Computed values

Task: estimate the r2SCAN with HSE06 band edges result for the PdSi–ZnSe(110) interface (remark: this method failed a lab check: a barrier's change between two contacts on one III–V crystal; this method failed a lab check: a barrier's change between two nitrides or other such compounds on Si or Ge).
Answer: electron barrier 0.88 eV and hole barrier 1.41 eV

Q: What does r2SCAN+rVV10 with HSE06 band edges give for NiAl(110) on Al-ended LiAlO2(101) (γ-LiAlO2 structure)?
A: The electron barrier is 2.81 eV.

Q: What does r2SCAN with HSE06 band edges give for LaPb3 on Ge(110) (remark: this method failed its lab check)?
A: The electron barrier is 0.62 eV and the hole barrier is 0.03 eV.

Q: What does r2SCAN+rVV10 with HSE06 band edges give for Ca3PN(110) covered by Pd3Te2(010) (remark: this method failed a lab check: a barrier's change between two metals on one substrate)?
A: The electron barrier is 1.57 eV and the hole barrier is 0.05 eV.

Q: What does r2SCAN+rVV10 with HSE06 band edges give for CdZnTe2(100) [zincblende (110)] covered by hexagonal Co(0001) (remark: this method failed a lab check: a barrier's change between two metals on one substrate)?
A: The electron barrier is 0.46 eV and the hole barrier is 1.07 eV.

Q: What does r2SCAN with hybrid band edges give for a film of amorphous Al0.6Ga0.4O1.5 on SiGe3 (remark: a learned potential made the glass; this method failed its lab check)?
A: The electron barrier is 1.166 eV and the hole barrier is 4.102 eV.

Task: estimate the r2SCAN+rVV10 with HSE06 band edges result for Li3NbO4(110) covered by SrGa4(112) (remark: this method failed a lab check: a barrier's change between two metals on one substrate).
Answer: electron barrier 1.06 eV and hole barrier 4.42 eV

Task: estimate the r2SCAN with hybrid band edges result for amorphous Hf0.7Al0.3O1.85 on GaN (remark: a learned potential made the glass; this method failed a lab check: barrier for electrons).
Answer: electron barrier 2.26 eV